{"formula": "KAgC2", "sg": "P4/mmm", "xc": "optB86b-vdW", "lowest optical phonon at the zone centre (negative if imaginary) [cm⁻¹]": 63.96}